Calculated properties

| compound | symmetry | functional | result |
|---|---|---|---|
| CsKMoO4 | P21/m | DFT (r2SCAN) | electron effective mass at 20° from the c axis 3.1 m_e; conduction-band effective mass along b 3.9 m_e; electron effective mass at 20° from the normal to the bc plane 5.6 m_e |
| BaMg(SO4)2 | R-3 | DFT (r2SCAN) | ab-plane effective electron mass 0.50 m_e; m$_{e}$* along c 0.53 m_e |